## CuPtAl2 (Pmmm)
optB88-vdW results
unit cell volume: 57.57 Å³
number of atoms in the cell: 4

## BiSb2Te4 (R-3m)
LDA results
unit cell volume (hexagonal axes): 663.0 Å³
number of formula units Z: 3

## CrAu8In2 (Immm)
r²SCAN results
unit cell volume: 408.5 Å³
number of formula units Z: 2
volume per atom: 18.57 Å³

## monoclinic BiTa₇V₇ReO₄₀ (Cm, no. 8)
r²SCANh results
unit cell volume: 1814 Å³
number of formula units Z: 2

## orthorhombic CdZn₃TeS₃ (Amm2, no. 38)
r²SCAN results
unit cell volume: 370.1 Å³
number of formula units Z: 2
volume per atom: 23.13 Å³

## Hf9Mo4Ge (P63/mmc)
r²SCAN results
unit cell volume: 562.5 Å³
number of formula units Z: 2

## scheelite-type NaO₄I
PBE results
unit cell volume (24 atoms): 360.3 Å³

## monoclinic Na₂MgZrTe₄ (P2/m, no. 10)
PBEsol results
unit cell volume: 226.0 Å³
number of formula units Z: 1

## monoclinic Zr₂NbAl₉ (C2/m, no. 12)
PBE results
unit cell volume (Z = 2): 410.3 Å³

## orthorhombic In₄NP₃ (Pmm2, no. 25)
HSE03+SOC results
unit cell volume (8 atoms): 182.2 Å³

## tetragonal CuGeP₂ (I4̄2d, no. 122)
LDA results
unit cell volume: 288.1 Å³
number of formula units Z: 4

## orthorhombic NbTa₂NiAl₈ (Fmmm, no. 69)
PBEsol results
unit cell volume (Z = 8): 1473 Å³